Simulation summary

Q: What does the study of adsorption in HSE06+D4 (starting from r²SCAN's structures) give for the Ta<sub>2</sub>ReOs (110) surface in Fm-3m?
A: The adsorption energy ΔE_H calculated with HSE06+D4 is -1.28 eV.